Crystal & Space group & Functional & Result \\
\hline
Ba₃LaMn₂O₈ & #38 & r2SCAN+U & nearest neighbours (Mn–O) 1.90 Å; nearest neighbours (La–O) 2.52 Å; nearest neighbours (Ba–O) 2.61 Å \\
O₈P₂W & #62 & r2SCAN+rVV10 & nearest neighbours (P–O) 1.46 Å; nearest neighbours (W–O) 1.68 Å \\
AlLi₂Se₄Tl & #82 & r2SCAN+rVV10 & nearest neighbours (Al–Se) 2.39 Å; nearest neighbours (Li–Se) 2.52 Å; nearest neighbours (Tl–Se) 2.66 Å \\
lanthanum tantalum oxynitride & #14 & r2SCAN & nearest neighbours (Ta–N) 1.96 Å; nearest neighbours (Ta–O) 2.11 Å; nearest neighbours (La–O) 2.49 Å \\
In₃Mg₂Sc₃ & #71 & r2SCAN & nearest neighbours (Mg–In) 3.02 Å; nearest neighbours (Sc–In) 3.08 Å; nearest neighbours (Sc–Sc) 3.13 Å \\
Ag₃Ba₆Zn & #11 & r2SCAN & nearest neighbours (Ag–Ag) 2.84 Å; nearest neighbours (Ag–Zn) 3.06 Å; nearest neighbours (Ba–Ag) 3.37 Å \\
Rb5Cd2Tl11 & Amm2 & r2SCAN & nearest neighbours (Cd–Cd) 2.84 Å; nearest neighbours (Tl–Tl) 3.13 Å; nearest neighbours (Cd–Tl) 3.24 Å; nearest neighbours (Rb–Tl) 3.71 Å \\
Bi₄CaO₉ & #13 & r2SCAN & nearest neighbours (Bi–O) 2.01 Å; nearest neighbours (Ca–O) 2.34 Å \\
Ag₂Al₇CaSr₂ & #166 & r2SCAN & nearest neighbours (Ag–Al) 2.69 Å; nearest neighbours (Al–Al) 2.82 Å; nearest neighbours (Ca–Ag) 3.30 Å; nearest neighbours (Sr–Al) 3.34 Å \\
BiSb₂Sn & #123 & r2SCAN+rVV10 & nearest neighbours (Bi–Sb) 3.11 Å; nearest neighbours (Sn–Sb) 3.11 Å \\
CrCuFr₂Se₄ & #70 & r2SCAN+rVV10 & nearest neighbours (Cr–Se) 2.29 Å; nearest neighbours (Cu–Se) 2.39 Å; nearest neighbours (Fr–Se) 3.64 Å \\
CaGe3S4 & Pm & r2SCAN+rVV10 & nearest neighbours (Ge–S) 2.35 Å; nearest neighbours (Ca–S) 2.84 Å \\
CrF₄H₄N & #135 & r2SCAN+U+rVV10 & nearest neighbours (N–H) 1.03 Å; nearest neighbours (Cr–F) 1.89 Å \\
B₅H₂K₃O₁₀ & #43 & r2SCAN & nearest neighbours (H–O) 1.07 Å; nearest neighbours (B–O) 1.33 Å; nearest neighbours (K–O) 2.65 Å \\
Cs2Rb3F6 & C2/m & r2SCAN & nearest neighbours (Rb–F) 2.74 Å; nearest neighbours (Cs–F) 2.91 Å \\
Co₉MgY₂ & #160 & r2SCAN & nearest neighbours (Co–Co) 2.38 Å; nearest neighbours (Mg–Co) 2.86 Å; nearest neighbours (Y–Co) 2.88 Å \\
Ga₅Ru₆Sb & #71 & r2SCAN & nearest neighbours (Ru–Ga) 2.57 Å; nearest neighbours (Ru–Sb) 2.64 Å \\
LaMnOSb & #129 & r2SCAN & nearest neighbours (La–O) 2.41 Å; nearest neighbours (Mn–Sb) 2.73 Å \\
Ga₃Zn₅ & #65 & r2SCAN & nearest neighbours (Zn–Ga) 2.75 Å; nearest neighbours (Zn–Zn) 2.78 Å \\
Mg₂O₁₁P₃V & #14 & r2SCAN+U & nearest neighbours (P–O) 1.49 Å; nearest neighbours (V–O) 1.94 Å; nearest neighbours (Mg–O) 1.95 Å \\
Al₃CaPd & #107 & r2SCAN & nearest neighbours (Pd–Al) 2.48 Å; nearest neighbours (Ca–Al) 3.19 Å \\
B₄CoTa & #191 & r2SCAN & nearest neighbours (B–B) 1.77 Å; nearest neighbours (Co–B) 2.23 Å; nearest neighbours (Ta–B) 2.41 Å \\
Mg₂Ni₂RhSc₅ & #127 & r2SCAN & nearest neighbours (Sc–Ni) 2.56 Å; nearest neighbours (Sc–Rh) 2.80 Å; nearest neighbours (Mg–Ni) 2.97 Å \\
Pt₆RhTi & #123 & r2SCAN & nearest neighbours (Pt–Pt) 2.74 Å; nearest neighbours (Ti–Pt) 2.76 Å; nearest neighbours (Rh–Pt) 2.77 Å \\
LaCm₄N₅ & #79 & r2SCAN & nearest neighbours (Cm–N) 2.40 Å; nearest neighbours (La–N) 2.53 Å \\
AgOsTh₂ & #11 & r2SCAN & nearest neighbours (Th–Os) 2.83 Å; nearest neighbours (Os–Ag) 3.08 Å \\
YPd2Cu2Ag & Imm2 & r2SCAN & nearest neighbours (Cu–Cu) 2.49 Å; nearest neighbours (Pd–Cu) 2.55 Å; nearest neighbours (Cu–Ag) 2.87 Å; nearest neighbours (Y–Pd) 2.98 Å \\
AgCa₂Rh & #123 & r2SCAN & nearest neighbours (Ca–Rh) 2.95 Å; nearest neighbours (Ca–Ag) 3.19 Å \\
AgHoS₄Zr & #74 & r2SCAN & nearest neighbours (Ag–S) 2.53 Å; nearest neighbours (Zr–S) 2.56 Å; nearest neighbours (Ho–S) 2.70 Å \\
Sc4Rh2CuAu & R-3m & r2SCAN & nearest neighbours (Sc–Cu) 2.77 Å; nearest neighbours (Sc–Rh) 2.77 Å; nearest neighbours (Sc–Au) 2.85 Å \\
NiSe₄ & #14 & r2SCAN+rVV10 & nearest neighbours (Se–Se) 2.32 Å; nearest neighbours (Ni–Se) 2.38 Å \\
Al₂MgN₄Si & #121 & r2SCAN & nearest neighbours (Si–N) 1.75 Å; nearest neighbours (Al–N) 1.90 Å; nearest neighbours (Mg–N) 2.06 Å \\